Calculated properties

* Ni8P3 (space group R-3c, no. 167): r²SCAN+rVV10 unit-cell volume (hexagonal axes) 1373 Å³, number of atoms in the cell 132, volume per atom 10.40 Å³
* Zn2HgSeTe2 (space group P3m1, no. 156): SevenNet-0 (machine-learned potential) cell volume V (6 atoms) 179.0 Å³, volume per atom 29.83 Å³
* Mg6ZnS7 (space group R-3m, no. 166): PBE unit cell volume (hexagonal axes) 741.2 Å³, number of formula units Z 3
* ThNiGe (space group P63/mmc, no. 194): r²SCAN cell volume V 120.2 Å³, number of formula units Z 2
* Mn3Fe3Co2Ni2 (space group P4mm, no. 99): MEAM (force field) unit cell volume (10 atoms) 116.3 Å³, volume per atom 11.63 Å³
* Ge2Sn3C3 (space group Pm, no. 6): PET-OMAD-S (machine-learned potential) unit cell volume (Z = 1) 140.6 Å³, volume per atom 17.57 Å³
* MoFe2ScN (space group P4/mmm, no. 123): r²SCAN unit cell volume 64.41 Å³, number of atoms in the cell 5
* CsSbTe4 (space group P21/c, no. 14): r²SCAN+rVV10 volume of the unit cell (Z = 4) 947.8 Å³
* KCeMo2O8 (space group P-3m1): r²SCAN+U volume of the unit cell 238.6 Å³, number of atoms in the cell 12
* calcium metaborate (space group Aea2, no. 41): PBE conventional cell volume (Z = 4) 319.8 Å³, volume per atom 11.42 Å³
* ordered Rb0.5K0.5F (space group Fm-3m, no. 225): revPBE0 volume of the conventional unit cell 311.7 Å³, number of atoms in the cell 16
* C18H14FNO4 (space group P21, no. 4): r²SCAN+rVV10 cell volume 693.9 Å³, number of atoms in the cell 76
* BaCu5Ga2 (space group Immm, no. 71): r²SCAN volume of the unit cell (16 atoms) 274.9 Å³
* L12 ZrPt3: HSE06 unit-cell volume 64.45 Å³, number of formula units Z 1
* Fe9Al2In10 (space group C2, no. 5): r²SCAN conventional cell volume 721.6 Å³, number of atoms in the cell 42
* Ni2Cu2In5Bi (space group P3m1, no. 156): SevenNet-l3i5 (machine-learned potential) unit cell volume (Z = 1) 199.0 Å³
* Nb5N2 (space group P-1, no. 2): r²SCAN unit cell volume (63 atoms) 899.0 Å³, volume per atom 14.27 Å³
* PdPt2Au2 (space group C2/m, no. 12): r²SCAN volume of the conventional unit cell (Z = 4) 321.4 Å³
* ordered CoPt4Zn0.5Cd0.5 (space group I4/mmm, no. 139): HSE06 cell volume (24 atoms) 359.0 Å³
* TiNbO4 (space group Pc, no. 7): r²SCAN+U conventional cell volume (12 atoms) 135.8 Å³
* Sn (space group Fm-3m): PET-MAD-S 1.6 (machine-learned potential) unit cell volume 108.7 Å³, number of atoms in the cell 4
* pre-perovskite lead(II) titanate (space group I4/m, no. 87): PBEsol cell volume V 578.9 Å³, number of formula units Z 8
* stannite copper manganese tin selenide (space group I-42m, no. 121): r²SCAN unit cell volume (16 atoms) 380.1 Å³
* Ti4C (space group Pmn21, no. 31): r²SCAN cell volume V (40 atoms) 596.4 Å³